At the r²SCAN level, the (111) surface of L21 Ni2CuSn (outermost layer Cu, subsurface Ni and, on the other side, outermost layer Ni, subsurface Sn) shows a surface energy averaged over both terminations of 1.67 J m⁻² and a mean surface stress (fxx + fyy)/2 (tension positive) of 0.3 N/m.